{"formula": "InGa2N2Sb", "sg": "P1", "xc": "r²SCAN", "density of states N(E) averaged over approximately EF ± 0.4 eV [states/eV per atom]": 0.169}